Calculated properties

trigonal BiSnHgSb (P-3m1) by r2SCAN → ρ 7.70 g/cc, energy above the lowest-energy combination of other phases 63 meV/atom, E_coh 2.08 eV/atom, electronic density of states at the Fermi level N(E_F) 0.20 per eV per atom
thortveitite-type Ca2As2O7 (C2/m) by r2SCAN with independent particles and G0W0's gap, where absorption reaches 1 per μm → photon energy at which the absorption coefficient reaches 1 μm⁻¹ 7.04 eV
MgO, under 4.5 GPa by GW (G0W0@PBE) → calculated direct band gap 7.490 eV [experiment: MgO (rock-salt, Fm-3m) at ambient pressure: band gap 7.8 eV (approximate)]
triclinic LuNa3F6 (P-1) by r2SCAN (remark: without LO-TO splitting) → maximum zone-center phonon frequency (no LO-TO splitting) 456 1/cm
monoclinic W2LiN4H3 (Pm) by HSE06 → calculated bandgap energy 1.86 eV
tetragonal BaRa4 (I4/m) by r2SCAN → ρ 4.88 g/cc, E_coh 1.58 eV/atom
rutile VO2, (100) surface, thickness t = 11.5 Å by PBE → mean NN distance 1.859 Å, vertical distance between the film's topmost and bottommost nuclei 11.14 Å, closest atom–atom distance 1.753 Å
tetragonal SnCuO2 (P4mm), isolated sheet, number of layers: 1 by LDA → cleavage energy E_cl 0.40 J/m2
Mg2SiSe4 (Fd-3m) by PBEsol → frequency of the lowest Γ-point optical mode (negative values denote imaginary frequencies) 63.51 1/cm
B2 RuZr (Pm-3m), biaxial ε_∥ = -1.5%, (001) plane by PET-MAD-S 1.6 (machine-learned potential) → E(ε) − E(0) 7.529 meV/atom, mean in-plane stress σ_∥ (positive = tensile) -4.724 GPa
trigonal PdCu3RbO6 (P-3m1), double counting: following, kelvin: 600 by PBEsol+DMFT at 600 K, paramagnetic → energy gap from paramagnetic DMFT 0.0 eV, effective mass enhancement from dynamical mean-field theory 2.6, Sommerfeld constant per formula unit calculated within DMFT 49.3 mJ/(mol K²), maximum persistent local magnetic moment along one axis in the paramagnetic state (DMFT) 0.5 μ_B, largest equal-time local moment along one axis in DMFT 0.90 μ_B
GaAs, shear strain of +2.25% between the [110] and [001] directions by optB88-vdW → E(ε) − E(0) 1.867 meV/atom, shear component of the stress tensor 1.099 GPa
Rb2TiAs2 (Ibam), gap: HSE06, wavelength: 589, thickness: 500 by r2SCAN+rVV10 with independent particles and HSE06's gap, at long wavelengths → n(0) (IPA) 2.79, IPA birefringence Δn(0) in the static limit 1.213
tetragonal In2Ca3 (P4/mbm), keeping the Ca3Hg2 lattice by SevenNet-l3i5 (machine-learned potential) → frequency of the lowest Γ-point optical mode (negative values denote imaginary frequencies) 63.55 1/cm
kyawthuite (BiSbO4) (C2/c) by DD-r2SCANH with spin-orbit coupling → calculated bandgap energy 4.83 eV
MoReS4 (Pmma), sheet, 1 layer by PBE+D3(BJ) → cleavage energy E_cl 0.58 J/m2